First-principles data

| compound | space group | method | shortest Au–Au bond length [Å] | closest Au–Sn contact distance [Å] | closest Sr–Au contact distance [Å] | closest Sr–Sn contact distance [Å] |
|---|---|---|---|---|---|---|
| Sr<sub>4</sub>Au<sub>3</sub>Sn | No. 25 | DFT (r2SCAN) | 2.96 | 3.02 | 3.28 | 3.33 |